Formula & Space group & Functional & Unit cell volume (12 atoms) [Å³] \\
\hline
orthorhombic As2 Ga3 In3 P4 & Pmm2 & GGA-PBEsol & 282.1 \\